DFT results

Calculations on the O self-interstitial in hafnium zirconate (space group #7) (ordered alloy structure) with HSE yield a metastable (+/0) level relative to the valence band maximum of 0.80 eV, a metastable (+/0) level's depth below the conduction band minimum of 4.78 eV, a metastable (0/-) level relative to the valence band maximum of 2.89 eV, a metastable (0/-) level's depth below the conduction band minimum of 2.69 eV, a metastable (-/2-) level relative to the valence band maximum of 1.74 eV and a metastable (-/2-) level's depth below the conduction band minimum of 3.85 eV.

Calculations on the O self-interstitial adjacent to Ga-site Zr in β-gallium sesquioxide with HSE yield a metastable (+/0) level relative to the valence band maximum of 2.63 eV, a metastable (+/0) level's depth below the conduction band minimum of 1.55 eV, a metastable (0/-) level relative to the valence band maximum of 2.22 eV and a metastable (0/-) level's depth below the conduction band minimum of 1.96 eV.